DFT results

Task: estimate the r2SCAN result for CaZnSn [P63/mmc].
Answer: reflectivity at 450 nm 48 %, reflectivity at 550 nm 61 %, reflectivity at 633 nm 63 % and reflectivity at 650 nm 62 %